Calculated properties

compound  symmetry  theory  remark  result
CuScTi2N4  P-3m1  DFT (r2SCAN)  -  total spin moment 0.00 μB/formula unit
Gd16O23  P1  DFT (r2SCAN)  the magnetic order is undecided  net magnetic moment 14.00 μB per formula unit
Chevrel-phase NaMo$_6$Se$_8$  -  DFT (r2SCAN)  -  magnetic moment per formula unit 0.00 μB
Co4 Fe5 Ge1  C2/m  DFT (r2SCAN)  -  total spin moment per formula unit 20.61 μB
zinc-blende magnesium selenide  F$\bar{4}$3m  HSE06+D3  -  total spin moment per formula unit 0.00 μB
Na1 Nb12 O33 Ta1  Pmmm  DFT (r2SCAN)  -  magnetic moment 0.00 μB per formula unit
Hf1 O6 Ti2  C2/m  DFT (r2SCAN)  -  total spin moment 0.00 μB/formula unit
Ce2 H2 S1 Te1  P$\bar{3}$m1  DFT (PBEsol)  another spin order may be lower  magnetic moment 1.94 μB/formula unit
SrMnFeAs2  I-4m2  DFT (r2SCAN)  -  net magnetic moment 0.00 μB per formula unit
Ga1 Lu1 S1 Se1  R3m  DFT (r2SCAN)  -  magnetic moment 0.00 μB per formula unit
F5 Na2 Zn1  Immm  DFT (r2SCAN)  -  total magnetic moment 1.00 μB per formula unit
Ce6Os2Pb  C2/m  DFT (r2SCAN)  -  net moment 4.16 μB/formula unit
Mn1 O4 Rb3  I$\bar{4}$2m  LAK  other calculations of this phase find no net moment  net moment 2.0 μB/formula unit
Cu$_3$TaTe$_4$ (copper tantalum telluride)  Fmm2  DFT (r2SCAN)  -  magnetic moment 0.00 μB per formula unit
monoclinic Sr$_2$CaWO$_6$  -  DFT (r2SCAN)  -  total spin moment 0.00 μB per formula unit
O2 P1  R3m  DFT (PBE)  -  total spin moment per formula unit 0.00 μB
SrMn2F6  C2/m  DFT (r2SCAN)  not the ground state  net moment 10.00 μB/formula unit
Co3 Fe3 Ga2 Ni2  P4mm  DFT (PBE)  another spin order may be lower  net moment 13.15 μB/formula unit
Ca1 O4 Sr1  C2  DFT (r2SCAN)  -  net magnetic moment per f.u. 0.00 Bohr magnetons
Ru2Rh2Co  R3m  DFT (PBEsol)  another spin order may be lower  total spin moment 1.78 μB per formula unit
Eu2 Ga5 Ni12  R$\bar{3}$m  PBE+U  another spin order may be lower  net magnetic moment 13.51 μB/formula unit
antiperovskite Mg$_3$BiN  -  DFT (r2SCAN)  -  magnetic moment per formula unit 0.00 μB
Rb1 Te4 Y1  P4/nbm  r²SCAN+rVV10  -  net magnetic moment 0.00 μB/formula unit
B7 Cl1 Cu16 In8 Pb1 Se31  P1  r²SCANh  -  net moment per formula unit 0.00 μB